Calculated properties

According to PBEsol, the (100) surface of AuSnAs [C2] (6.7 Å film) has a surface energy γ of 0.38 J/m^2. At the r2SCAN level, a (1 0 0) slab of Bi3 Fe1 Nb12 O36 [P1, no. 1] (remark: may be polar) shows a surface energy γ of 0.75 J/m^2. At the HISS level, a (1 1 0) slab of Br1 F1 O1 Sn2 [Cmme, no. 67] (5.1 Å film) (remark: doubtful: it includes the strain energy of another functional's geometry) shows a surface energy γ of 0.05 J/m^2. According to r2SCAN, a (0 1 1) slab of Ga3 Zr2 [Fdd2, no. 43] has a surface energy γ of 1.84 J/m^2. At the PBEsol level, a (0001) slab of C1 N1 Ta3 [R3m, no. 160] shows a surface energy γ of 2.27 J/m^2. According to r2SCAN+SOC, a (1 0 0) slab of Ba1 Pt2 Zn2 [I4/mmm, no. 139] (6.5 Å film) has a surface energy γ of 0.97 J/m^2. According to r2SCAN, a (1 0 1) slab of In6 K1 Pt1 [P4/mmm, no. 123] has a surface energy γ of 0.57 J/m^2. At the HSE06 level, a (1 0 0) slab of Fe1 Ni2 Rh1 [I4/mmm, no. 139] (3.6 Å film) (remark: doubtful: it includes the strain energy of another functional's geometry) shows a surface energy γ of 2.02 J/m^2. According to r2SCAN, a (0 1 0) slab of C1 Ga1 Ti3 [Cmcm, no. 63] (a half-occupied layer of Ga termination above 2 Ti) has a surface energy γ of 2.17 J/m^2. At the HSE06 level, a (0 1 0) slab of N2 O1 Zr2 [C2/m, no. 12] (4.3 Å film) shows a surface energy γ of 1.16 J/m^2. According to PBEsol, a (1 1 0) slab of Ge1 Mo2 Si3 [P4mm, no. 99] (6.8 Å film) has a surface energy γ of 2.27 J/m^2. At the HSE06 level, the (110) surface of ScNbRuRh [F-43m] (13.4 Å film) (remark: doubtful: it includes the strain energy of another functional's geometry) shows a surface energy γ of 1.71 J/m^2.